Task: estimate the r2SCAN result for the Pd-Pt-Ag compound Pd6Pt2Ag [Immm, No. 71].
Answer: mean distance from Pd to its 12 nearest neighbours 2.781 Å